Q: What does r2SCAN give for VPd9Ag2 (space group P4/mmm)?
A: The hull distance is 26 meV per atom, the atomization energy per atom is 4.07 eV per atom, the density of states at the Fermi energy is 1.07 per eV per atom, the bare linear specific-heat coefficient γb is 30.4 mJ/(mol K²) and the crystal density is 11.19 g/cm3.

Q: What does r2SCAN give for In1 Rh1 Zr1 (space group P-62m)?
A: The hull distance is 28 meV per atom, the atomization energy per atom is 5.23 eV per atom, the density of states at the Fermi energy is 0.69 per eV per atom, the bare linear specific-heat coefficient γb is 4.92 mJ/(mol K²) and the crystal density is 9.09 g/cm3.

Task: estimate the r2SCAN result for EuIr2GeSi (space group I4mm).
Answer: hull distance 0.0 meV per atom, atomization energy per atom 5.92 eV per atom, density of states at the Fermi energy 0.48 per eV per atom, bare linear specific-heat coefficient γb 5.70 mJ/(mol K²), crystal density 11.96 g/cm3 and spin-orbit-corrected formation energy per atom -0.909 eV per atom

Q: What does r2SCAN give for In1 Pt4 Sc3 (space group R-3m)?
A: The hull distance is 0.0 meV per atom, the atomization energy per atom is 5.83 eV per atom, the density of states at the Fermi energy is 0.49 per eV per atom, the bare linear specific-heat coefficient γb is 9.20 mJ/(mol K²), the crystal density is 12.09 g/cm3 and the spin-orbit-corrected formation energy per atom is -1.140 eV per atom.

Q: What does r2SCAN give for Nb13 Rh3 (space group Amm2)?
A: The hull distance is 43 meV per atom, the atomization energy per atom is 6.45 eV per atom, the density of states at the Fermi energy is 0.75 per eV per atom, the bare linear specific-heat coefficient γb is 28.3 mJ/(mol K²) and the crystal density is 9.17 g/cm3.

Task: estimate the r2SCAN result for La1 Sn1 V1 (space group P4/nmm).
Answer: hull distance 121 meV per atom, atomization energy per atom 4.45 eV per atom, density of states at the Fermi energy 0.25 per eV per atom, bare linear specific-heat coefficient γb 1.80 mJ/(mol K²), crystal density 6.24 g/cm3 and spin-orbit-corrected formation energy per atom -0.494 eV per atom

In experiments on Cu2 Se1 (berzelianite, Fm-3m), the density is 6.836 g/cm³. In experiments on Cu2 Se1 (phase not stated), the cohesive energy is 3.34 eV per atom (heats of formation).
Task: estimate the r²SCAN+rVV10 result for Cu2 Se1 (space group C2/m).
Answer: hull distance 52 meV per atom, atomization energy per atom 3.76 eV per atom, density of states at the Fermi energy 0.14 per eV per atom, bare linear specific-heat coefficient γb 0.99 mJ/(mol K²) and crystal density 7.03 g/cm3

Task: estimate the r2SCAN result for Pt1 Sn2 (space group Pnnm).
Answer: hull distance 24 meV per atom, atomization energy per atom 4.48 eV per atom, density of states at the Fermi energy 0.49 per eV per atom, bare linear specific-heat coefficient γb 3.48 mJ/(mol K²), crystal density 10.16 g/cm3 and spin-orbit-corrected formation energy per atom -0.395 eV per atom

Q: What does r2SCAN give for La2MgZn4Al3 (space group P-4m2)?
A: The hull distance is 18 meV per atom, the atomization energy per atom is 3.05 eV per atom, the density of states at the Fermi energy is 0.36 per eV per atom, the bare linear specific-heat coefficient γb is 8.4 mJ/(mol K²) and the crystal density is 5.19 g/cm3.

Q: What does r²SCAN+rVV10 give for Bi2 Ca1 Zn1 (space group P4/nmm)?
A: The hull distance is 39 meV per atom, the atomization energy per atom is 2.71 eV per atom, the density of states at the Fermi energy is 0.17 per eV per atom, the bare linear specific-heat coefficient γb is 1.60 mJ/(mol K²), the crystal density is 8.03 g/cm3 and the spin-orbit-corrected formation energy per atom is -0.447 eV per atom.

Task: estimate the r2SCAN result for Zr2TaIr3 (space group Immm).
Answer: hull distance 0.0 meV per atom, atomization energy per atom 7.67 eV per atom, density of states at the Fermi energy 0.32 per eV per atom, bare linear specific-heat coefficient γb 4.50 mJ/(mol K²), crystal density 14.57 g/cm3 and spin-orbit-corrected formation energy per atom -0.882 eV per atom

Task: estimate the r2SCAN result for Ir6 Ni1 Rh5 (space group Immm).
Answer: hull distance 36 meV per atom, atomization energy per atom 6.21 eV per atom, density of states at the Fermi energy 1.13 per eV per atom, bare linear specific-heat coefficient γb 32.0 mJ/(mol K²), crystal density 17.38 g/cm3 and spin-orbit-corrected formation energy per atom -0.003 eV per atom

Task: estimate the r2SCAN result for Au1 La1 Pb1 (space group P6_3/mmc).
Answer: hull distance 101 meV per atom, atomization energy per atom 4.17 eV per atom, density of states at the Fermi energy 0.18 per eV per atom, bare linear specific-heat coefficient γb 1.32 mJ/(mol K²), crystal density 10.82 g/cm3 and spin-orbit-corrected formation energy per atom -0.791 eV per atom

Task: estimate the r2SCAN result for LaCu4P3 (space group P4/mmm).
Answer: hull distance 10 meV per atom, atomization energy per atom 4.27 eV per atom, density of states at the Fermi energy 0.36 per eV per atom, bare linear specific-heat coefficient γb 6.72 mJ/(mol K²) and crystal density 6.39 g/cm3

Task: estimate the r2SCAN result for Ni1 Rh1 Y2 (space group Amm2).
Answer: hull distance 14 meV per atom, atomization energy per atom 5.19 eV per atom, density of states at the Fermi energy 0.54 per eV per atom, bare linear specific-heat coefficient γb 5.12 mJ/(mol K²) and crystal density 6.82 g/cm3

Q: What does r2SCAN give for Ge3 Sc5 (space group P6_3/mcm)?
A: The hull distance is 0.0 meV per atom, the atomization energy per atom is 4.89 eV per atom, the density of states at the Fermi energy is 0.55 per eV per atom, the bare linear specific-heat coefficient γb is 10.32 mJ/(mol K²) and the crystal density is 4.57 g/cm3.